We ran DFT (r2SCAN) on Ti5Co2 in C2/c, No. 15 and found that its energy above hull is 108 meV/atom, its cohesive energy is 4.82 eV/atom, its states at Fermi level is 0.48 per eV per atom, its unenhanced Sommerfeld coefficient is 7.98 mJ/(mol K²) and its density is 5.56 g/cm³. When rhombohedral vanadium trioxide (V2O3) is calculated with PBEsol+DMFT, the electronic heat capacity coefficient γ is 79.00 mJ/(mol K²). We ran DFT (r2SCAN) on BaLa2Mn6Si6 in I4/mmm, No. 139 and found that its energy above hull is 11 meV/atom, its cohesive energy is 4.37 eV/atom, its states at Fermi level is 0.38 per eV per atom, its unenhanced Sommerfeld coefficient is 13.7 mJ/(mol K²) and its density is 5.18 g/cm³. When VMnAs2 in Pnnm, No. 58 is calculated with DFT (r2SCAN), the energy above hull is 9 meV/atom, the cohesive energy is 3.95 eV/atom, the states at Fermi level is 0.44 per eV per atom, the unenhanced Sommerfeld coefficient is 4.12 mJ/(mol K²) and the density is 6.25 g/cm³. When Ca2TiRh4As3 in P-4m2, No. 115 is calculated with DFT (r2SCAN), the energy above hull is 51 meV/atom, the cohesive energy is 4.84 eV/atom, the states at Fermi level is 0.48 per eV per atom, the unenhanced Sommerfeld coefficient is 11.3 mJ/(mol K²) and the density is 7.18 g/cm³. We ran DFT (r2SCAN) on Sc2MgAu3 in P4/mmm and found that its energy above hull is 24 meV/atom, its cohesive energy is 4.12 eV/atom, its states at Fermi level is 0.59 per eV per atom, its unenhanced Sommerfeld coefficient is 8.34 mJ/(mol K²), its density is 10.36 g/cm³ and its formation energy with spin-orbit coupling is -0.809 eV/atom. When Sc2Ni2Ge in C2/c, No. 15 is calculated with DFT (r2SCAN), the energy above hull is 45 meV/atom, the cohesive energy is 4.91 eV/atom, the states at Fermi level is 0.59 per eV per atom, the unenhanced Sommerfeld coefficient is 6.95 mJ/(mol K²) and the density is 5.96 g/cm³. When a (110)-oriented film of MoMn2Al (roughly 8 Å in thickness, outermost Al sites occupied by Ga) is calculated with PBEsol+DMFT, the electronic heat capacity coefficient γ is 51.88 mJ/(mol K²). When La6RuPt3 in P21/c is calculated with DFT (r2SCAN), the energy above hull is 37 meV/atom, the cohesive energy is 5.54 eV/atom, the states at Fermi level is 0.61 per eV per atom, the unenhanced Sommerfeld coefficient is 14.4 mJ/(mol K²), the density is 8.49 g/cm³ and the formation energy with spin-orbit coupling is -0.823 eV/atom. We ran PBEsol+DMFT on Ba2TiTaO6 in Fm-3m, No. 225 and found that its electronic heat capacity coefficient γ is 11.66 mJ/(mol K²). We ran r²SCAN+rVV10 on Ba4IrSe in C2/m and found that its energy above hull is 90 meV/atom, its cohesive energy is 4.04 eV/atom, its states at Fermi level is 0.51 per eV per atom, its unenhanced Sommerfeld coefficient is 7.14 mJ/(mol K²), its density is 4.86 g/cm³ and its formation energy with spin-orbit coupling is -0.820 eV/atom. We ran DFT (r2SCAN) on Pd8Bi2S in Immm, No. 71 and found that its energy above hull is 65 meV/atom, its cohesive energy is 3.87 eV/atom, its states at Fermi level is 0.48 per eV per atom, its unenhanced Sommerfeld coefficient is 12.4 mJ/(mol K²), its density is 11.49 g/cm³ and its formation energy with spin-orbit coupling is -0.161 eV/atom. When TbCrO4 in I41/amd is calculated with DFT (r2SCAN), the energy above hull is 0.0 meV/atom, the states at Fermi level is 0.26 per eV per atom, the unenhanced Sommerfeld coefficient is 3.66 mJ/(mol K²), the density is 5.74 g/cm³ and the net moment without 4f moments is 1 μB per formula unit. When AuSn4 with 1 of 4 Au atoms replaced by Pd is calculated with DFT (r2SCAN), the volume change on forming from the elements is -1.15 %, the heat of formation is -0.1182 eV/atom and the energy above competing phases is 0.0219 eV/atom. We ran DFT (r2SCAN) on CaSc2S4 in Pnma and found that its vibrational entropy (50 K) is 10.5 J/(mol K), its vibrational entropy (100 K) is 48.3 J/(mol K), its vibrational entropy (200 K) is 128.8 J/(mol K), its vibrational entropy (298 K) is 189.0 J/(mol K), its vibrational entropy (600 K) is 305.2 J/(mol K) and its vibrational entropy (1000 K) is 392.7 J/(mol K). When Cu2ScGaO4 in P-3m1, No. 164 is calculated with DFT (r2SCAN), the vibrational entropy (50 K) is 15.2 J/(mol K), the vibrational entropy (100 K) is 48.8 J/(mol K), the vibrational entropy (200 K) is 115.2 J/(mol K), the vibrational entropy (298 K) is 171.2 J/(mol K), the vibrational entropy (600 K) is 292.8 J/(mol K) and the vibrational entropy (1000 K) is 389.6 J/(mol K). When a (11-20)-oriented TaCrB4 surface in P6/mmm, No. 191 (6.1-Å-thick slab) is calculated with PBEsol+DMFT, the electronic heat capacity coefficient γ is 4.968 mJ/(mol K²). We ran PBEsol+DMFT on VSTe in P-6m2, No. 187 and found that its electronic heat capacity coefficient γ is 16.965 mJ/(mol K²). When NbSn2Bi in C2, No. 5 is calculated with a learned potential, harmonic, at constant volume, without any electrons' part, on a structure that the potential relaxed and DFT didn't, the harmonic heat capacity at 298 K by a learned potential is 96.4 J/(mol K). We ran DFT (r2SCAN) on Pu2Mo3Si4 in P21/c and found that its energy above hull is 0.0 meV/atom, its cohesive energy is 5.23 eV/atom, its states at Fermi level is 0.79 per eV per atom, its unenhanced Sommerfeld coefficient is 16.74 mJ/(mol K²), its density is 9.70 g/cm³ and its formation energy with spin-orbit coupling is -0.574 eV/atom. When Al–Hf–Si–O glass (29 at.% Al, 4.6 at.% Hf, 4.6 at.% Si and 61.8 at.% O) is calculated with r²SCAN+rVV10 (remark: a learned potential made the glass), the vibrational entropy at 300 K is 1.67 k_B per atom and the zero-point energy is 90.1 meV/atom. We ran PBEsol+DMFT on Y5CoHg4 in P4/mmm, No. 123 (at a pressure of 2 GPa) and found that its electronic heat capacity coefficient γ is 28.55 mJ/(mol K²). We ran DFT (r2SCAN) on TbFe5P3 in Pnma, No. 62 and found that its energy above hull is 16 meV/atom, its states at Fermi level is 0.46 per eV per atom, its unenhanced Sommerfeld coefficient is 9.81 mJ/(mol K²), its density is 7.35 g/cm³ and its net moment without 4f moments is 0.00 μB per formula unit. We ran PBEsol+DMFT on a (101)-oriented NbCrN surface in P4/nmm, No. 129 (8.3-Å-thick slab) and found that its electronic heat capacity coefficient γ is 9.486 mJ/(mol K²). We ran r²SCAN+rVV10 on BaCuCrTe3 in P2_1/m, No. 11 and found that its isochoric heat capacity (50 K) is 69.6 J/(mol K), its isochoric heat capacity (100 K) is 116.4 J/(mol K), its isochoric heat capacity (200 K) is 139.8 J/(mol K), its isochoric heat capacity (298 K) is 145.2 J/(mol K), its isochoric heat capacity (600 K) is 148.2 J/(mol K) and its isochoric heat capacity (1000 K) is 149.4 J/(mol K). We ran DFT (r2SCAN) on Sc2RhAg in P4/mmm, No. 123 and found that its energy above hull is 58 meV/atom, its cohesive energy is 4.70 eV/atom, its states at Fermi level is 0.59 per eV per atom, its unenhanced Sommerfeld coefficient is 5.52 mJ/(mol K²) and its density is 6.90 g/cm³. When NaCoCrSe3 in P2_1/m, No. 11 is calculated with DFT (r2SCAN), the energy above hull is 49 meV/atom, the cohesive energy is 3.60 eV/atom, the states at Fermi level is 0.22 per eV per atom, the unenhanced Sommerfeld coefficient is 3.18 mJ/(mol K²) and the density is 4.92 g/cm³. When hexagonal Laves phase MoBe2 is calculated with DFT (r2SCAN), the energy above hull is 0.0 meV/atom, the cohesive energy is 4.74 eV/atom, the states at Fermi level is 0.31 per eV per atom, the unenhanced Sommerfeld coefficient is 2.22 mJ/(mol K²) and the density is 6.09 g/cm³. In experiments on it, the density is 6.058 g/cm³ (X-ray density). We ran DFT (r2SCAN) on Pd5Pt4Al4 in I4/m, No. 87 and found that its energy above hull is 41 meV/atom, its cohesive energy is 5.22 eV/atom, its states at Fermi level is 0.35 per eV per atom, its unenhanced Sommerfeld coefficient is 10.8 mJ/(mol K²), its density is 12.52 g/cm³ and its formation energy with spin-orbit coupling is -0.772 eV/atom. When Y6Ge2AsTe3 in C2/m, No. 12 is calculated with r²SCAN+rVV10, the energy above hull is 0.0 meV/atom, the cohesive energy is 5.29 eV/atom, the states at Fermi level is 0.19 per eV per atom, the unenhanced Sommerfeld coefficient is 5.5 mJ/(mol K²), the density is 5.79 g/cm³ and the formation energy with spin-orbit coupling is -1.560 eV/atom. We ran r²SCAN, quasi-harmonic to first order, at constant pressure, with the electrons' part, if any on manganese(IV) oxide (MnO2) in Pbca, No. 61 and found that its heat capacity at constant pressure at 300 K by r2SCAN is 52.5 J/(mol K). In the lab, MnO2 (phase not stated) shows a heat capacity of 54.24 J/(mol K) (298 K). When Tl2NiSnTe4 in I-42m, No. 121 is calculated with PBEsol+DMFT, the electronic heat capacity coefficient γ is 38.296 mJ/(mol K²).